First-principles data

According to DFT-r2SCAN, the (0001) surface of Hf2VFe3 in R-3m (ending in 3 Fe over Hf) has a WF of 4.5 eV.
At the DFT-r2SCAN level, Sn on Si's site in amorphous HfSiO4 (mean over sites) (remark: the same calculation in HSE06 failed its lab check; a learned potential made the glass) shows a (1+/0) defect level above the top of the valence band of -0.10 eV, a (0/1-) defect level above the top of the valence band of 3.20 eV, a (1-/2-) defect level above the top of the valence band of 2.54 eV and a (0/2-) defect level above the top of the valence band of 2.87 eV.